Simulation summary

Task: estimate the r2SCAN+rVV10 result for TiAs2Te6 [C2/m].
Answer: Ti 3d electron count per atom (filled states) 2.8, barycentre of the filled part of the Ti 3d band referenced to the Fermi energy -1.85 eV, As 4s electron count per atom (filled states) 1.9, barycentre of the filled part of the As 4s band referenced to the Fermi energy -10.70 eV, As 4p electron count per atom (filled states) 3.1 and barycentre of the filled part of the As 4p band referenced to the Fermi energy -4.17 eV

Task: estimate the r2SCAN meta-GGA result for a dilute Sn solute in FeSi [Pm-3m].
Answer: heat of solution of tin on the silicon sublattice 3.05 eV, enthalpy of solution of Sn substituting for Si at the solubility limit 3.05 eV and ΔV per Sn-for-Si substitution 9.9 Å3